First-principles data

Within r²SCAN, Pb4B5P5O24 in C2 is found to have a high-frequency dielectric constant ε∞ of 3.06, a lowest zone-centre optical mode frequency of -24 cm^-1 and a highest Γ-point phonon frequency including LO–TO splitting of 1318 cm^-1.
Within r²SCAN, MgHfF6 in R-3 is found to have a high-frequency dielectric constant ε∞ of 1.97, a lowest zone-centre optical mode frequency of 54 cm^-1 and a highest Γ-point phonon frequency including LO–TO splitting of 660 cm^-1.
Ba2H2ICl in P4mm was studied in r²SCAN, where its high-frequency dielectric constant ε∞ equals 3.68.
lead diiodide (PbI2) in Pmmn was studied in r²SCAN, where its high-frequency dielectric constant ε∞ equals 5.90. When PbI2 (P-3m1) is measured, the electronic permittivity is 6.1 (in the basal plane, infrared reflectivity).
CsLiCl2 in P4/nmm was studied in r²SCAN, where its high-frequency dielectric constant ε∞ equals 2.58.
Within HSE06, Cs2KBiF6 in Fm-3m is found to have a high-frequency dielectric constant ε∞ of 2.20, a lowest optic-mode frequency ω_opt,min of -62 cm^-1 and a phonon ω_max of 459 cm^-1.
Ti2O3(C2O4) in C2/m was studied in r²SCAN, where its high-frequency dielectric constant ε∞ equals 4.30.
Within r²SCAN, orthorhombic calcium metagermanate perovskite is found to have a high-frequency dielectric constant ε∞ of 4.08, a lowest zone-centre optical mode frequency of 150 cm^-1, a highest Γ-point phonon frequency including LO–TO splitting of 794 cm^-1, a lowest polar phonon frequency of 164 cm^-1 and a zero-frequency birefringence of 0.22.